| Crystal | Space group | Theory | Result |
|---|---|---|---|
| NaAgPuBr5 | C2/c, No. 15 | r²SCAN+U | sizes of spin moments (with spin-orbit coupling, Pu) 4.65 μB; net spin moment (with spin-orbit coupling) 4.86 μB per formula unit |
| Y6CoI10 | P-1, No. 2 | r²SCAN+rVV10 | sizes of spin moments (with spin-orbit coupling, Co) 0.50 μB; net spin moment (with spin-orbit coupling) 1.00 μB per formula unit |